amorphous HfSiO4, Sb on Si's site, mean over sites; hybrid DFT (HSE06) (remark: this method missed its lab check; a learned potential made the glass); vertical defect level above Ev, charge state -1 to 0 0.75 eV; vertical charge transition level below the CBM, charge -1 to 0 5.19 eV
amorphous O66.67Hf33.33, Re_Hf, mean over sites; hybrid DFT (HSE06) (remark: this method missed its lab check; a learned potential made the glass); vertical defect level above Ev, charge state +3 to +2 2.33 eV; vertical charge transition level below the CBM, charge +3 to +2 3.29 eV; vertical defect level above Ev, charge state +2 to +3 0.34 eV; vertical charge transition level below the CBM, charge +2 to +3 5.27 eV; vertical defect level above Ev, charge state +2 to +1 2.96 eV; vertical charge transition level below the CBM, charge +2 to +1 2.66 eV
amorphous O66.67Si33.33, Mn_Si, mean over sites; hybrid DFT (HSE06) (remark: this method missed its lab check; a learned potential made the glass; HSE06 spreads holes too much in silica; often inside a band); vertical defect level above Ev, charge state 0 to +1 -0.05 eV; vertical charge transition level below the CBM, charge 0 to +1 7.54 eV; vertical defect level above Ev, charge state -1 to -2 7.86 eV; vertical charge transition level below the CBM, charge -1 to -2 -0.36 eV